r²SCAN run on Ag1 Mg1 Sc1 in I4mm, No. 107 finished: ratio of absorption cross-section to particle volume for a small sphere suspended in water at wavelengths of 400 to 700 nm = 25 μm²/μm³, ratio of absorption cross-section to particle volume for a small sphere suspended in water at wavelengths of 700 to 1350 nm = 6.9 μm²/μm³
r2SCAN+D4 run on AISe (AgInSe2) in R-3m, No. 166 finished: average DOS within approximately ±0.2 eV of the Fermi level = 0.217 states/eV per atom, ⟨v_F⟩ = 3.549 10⁵ m/s
r²SCAN run on Ag1 As1 O4 Zn1 in I-4, No. 82 finished: per-axis rms displacement of Ag atoms from equilibrium at 298 K = 0.188 angstrom, per-axis rms displacement of Zn atoms from equilibrium at 298 K = 0.137 angstrom, per-axis rms displacement of As atoms from equilibrium at 298 K = 0.112 angstrom, per-axis rms displacement of O atoms from equilibrium at 298 K = 0.142 angstrom
r2SCAN+rVV10 run on Ag2 Al2 Se1 Te3 in C2, No. 5 finished: electric field gradient V_zz at Ag = 3.17 ×10²¹ V/m², quadrupole asymmetry parameter for silver = 0.20, electric field gradient V_zz at Al = -0.20 ×10²¹ V/m², quadrupole asymmetry parameter for aluminum = 0.39, modulus of the aluminum nuclear quadrupole coupling e²Qq/h = 0.726 MHz, highest Al NQR frequency = 0.212 MHz
PET-OMAD-S (machine-learned potential) run on Ca2 Li1 N1 Te1 in P4/mmm, No. 123 (remark: without LO-TO splitting) finished: highest optical phonon frequency at Γ = 405 cm⁻¹
r²SCAN run on Ba1 Ca3 Rh1 in Pmma, No. 51 finished: formation energy per atom = -0.23 eV per atom
HSE06, on the structure from r2SCAN+U, of the electrons alone, at long wavelengths run on murdochite-type Ni6MnO8 in Fm-3m, No. 225 finished: birefringence Δn = 0.000, n = 2.237
r²SCAN run on As4 Ga2 Mg1 Si1 in I-42m, No. 121 finished: modulus of the arsenic nuclear quadrupole coupling e²Qq/h = 120 MHz, highest As NQR frequency = 61.8 MHz
rVV10 run on H1 S2 V1 in R3m, No. 160, +3% strain applied along the [1-100] axis (remark: doubtful) finished: electron effective mass = 1.23 m₀
r²SCAN run on chalcopyrite BeSiAs2 in I-42d, No. 122 finished: static relative permittivity = 10.6
r²SCAN run on Mg7 N6 Si1 in Ibam, No. 72 finished: Froehlich coupling parameter of the electron polaron = 0.928, electron polaron binding energy = 72 meV, polaron mass for electrons = 0.33 m₀, α_h = 1.97, hole-polaron binding energy E_b = 154 meV, polaron-renormalised hole mass = 1.8 m₀
r²SCAN run on β-yttrium(III) fluoride finished: Bader volume averaged over Y sites = 11.5 Å^3, Bader volume averaged over F sites = 12.1 Å^3
r²SCAN run on Cu3 La2 Zn5 in Ibam, No. 72 finished: Fermi-level density of states = 0.51 per eV per atom
HSE run on monoclinic hafnium dioxide in P21/c, No. 14, lutetium–strontium defect pair (Lu_Hf–Sr_Hf) (remark: the host may rearrange around Lu_Hf–Sr_Hf(-1)) finished: metastable trap level E_t − E_v (-/2-) = 1.90 eV, metastable trap depth E_c − E_t (-/2-) = 3.79 eV
r2SCAN+rVV10 run on C2H4K2N2O5 in P21/c, No. 14 finished: bulk modulus B = 25 GPa
r2SCAN+U run on Co1 Mg30 O32 Ti1 in P4/mmm, No. 123 finished: electron effective mass = 16.00 m₀
r2SCAN+SOC run on Co1 La6 Te2 in P31m, No. 157, strontium atom occupying a lanthanum lattice site (Sr_La) (13-fold site), substituted fraction x = 1/18 (remark: doubtful: it includes the strain energy of another functional's geometry) finished: substitutional energy = 0.40 eV
r²SCAN run on Mg3 O4 Zn1 in Cmmm, No. 65, absolute temperature 300 K finished: frequency ω at which the normalized cumulative κ_L reaches 50% = 88 cm⁻¹, frequency ω at which the normalized cumulative κ_L reaches 90% = 368 cm⁻¹
Boltzmann equation in r2SCAN+rVV10 run on Bi1 Sc1 Te3 in R3m, No. 160 (remark: relaxed again to a volume 8% larger than its try's) finished: Wigner coherence term as a fraction of the total lattice thermal conductivity at 300 K (r2SCAN, Boltzmann transport) = 2.13 %, anisotropy factor κ_lat(max)/κ_lat(min) at T = 300 K from the BTE with the r2SCAN meta-GGA = 3.11, lattice thermal conductivity along the least conductive direction at 300 K (dispersion-corrected r2SCAN) = 0.971 W/m-K, r2SCAN+vdW average phonon linewidth-to-frequency ratio at 300 K = 1.8 %, mean κ_lat at T = 300 K obtained by solving the phonon Boltzmann equation with r2SCAN force constants = 2.34 W/m-K
PET-OMAD-S+D3(BJ) (machine-learned potential) run on MgHg2Zn5S8 in P3m1 finished: elastic stiffness constant C44 = 21.17 GPa, ν_VRH = 0.348, longitudinal wave velocity of the polycrystalline aggregate = 4.523 km s⁻¹, transverse acoustic velocity v_T in polycrystalline form = 2.183 km s⁻¹, elastic Debye temperature θ_D = 267.4 K
r²SCAN run on YNiSb in F-43m, at 600 K finished: frequency ω at which the normalized cumulative κ_L of 100 nm grains reaches 50% = 101 cm⁻¹, frequency ω at which the normalized cumulative κ_L of 100 nm grains reaches 90% = 144 cm⁻¹
r²SCAN run on Ag1 K5 S2 in I4/mcm, No. 140 finished: net magnetic moment μ = 0.00 μ_B/atom
GGA-PBEsol run on I2 Pb3 Se2 in C2/m, No. 12 finished: cell volume per atom = 35.4 Å³/atom
r2SCAN+U+rVV10 run on Bi1 Co1 Mn2 O6 in C2221, No. 20 (remark: the magnetic order is undecided) finished: net magnetic moment μ = 0.60 μ_B/atom
r2SCAN+rVV10 run on amorphous Si-Zr-Al-O (cation ratio Si:Zr:Al = 67:18:15) (remark: a learned potential made the glass) finished: 300 K min. thermal conductivity (Cahill-Pohl) = 0.98 W/m-K, high-T Cahill-Watson-Pohl minimum thermal conductivity = 1.1 W/m-K, speed of sound (longitudinal) = 5.34 km s⁻¹, shear wave speed = 3.19 km s⁻¹
TM run on Ba2 Ir1 O6 Pd1 in Fm-3m, No. 225 (remark: not the ground state; doubtful: it includes the strain energy of another functional's geometry) finished: formation energy per atom = -1.56 eV per atom
HSE06 + spin-orbit coupling run on AgCu2SbS4 in I-42m, electrons finished: S at carrier concentration 1e+18 cm⁻³ and T = 900 K = -377 uV/K, S at carrier concentration 1e+19 cm⁻³ and T = 900 K = -274 uV/K, S at carrier concentration 1e+20 cm⁻³ and T = 900 K = -157 uV/K, S at carrier concentration 1e+21 cm⁻³ and T = 900 K = -88 uV/K
DD-RSH-CAM run on LiAsF6 in R-3, F vacancy finished: trap level E_t − E_v (+/0) = 8.49 eV, donor ionization energy (+/0) = 5.06 eV, acceptor ionization energy (0/-) = 9.46 eV, trap depth E_c − E_t (0/-) = 4.09 eV
r²SCAN run on K1 Li1 O6 V2 in C2/c, No. 15 finished: conduction-band density-of-states effective mass = 8.9 m₀, effective conduction band density of states (300 K) = 6.6e+20 cm^-3, gap to the next-higher conduction band = 0.02 eV, m_h* = 10 m₀, density-of-states mass m_d* for holes = 11 m₀, valence band effective density of states N_v at 300 K = 9.1e+20 cm^-3
GGA-PBEsol run on Au2 Hg1 S4 Si1 in I-42m, No. 121 finished: frequency of the lowest Γ-point optical mode (negative values denote imaginary frequencies) = -30.81 cm⁻¹
r2SCAN+rVV10 shifted to the HSE06 gap run on Cl6 Hg1 Na1 Np1 in P312, No. 149 finished: refractive index at 589 nm (E ⊥ c) = 1.70, refractive index along the c axis at 589 nm = 1.63
G0W0+BSE run on phosphorus(III) fluoride (PF3) in Ama2, No. 40 finished: lowest direct exciton binding energy = 2.865 eV, first bright exciton energy E_X = 7.584 eV, index of refraction at 589 nm (excitons included) = 1.398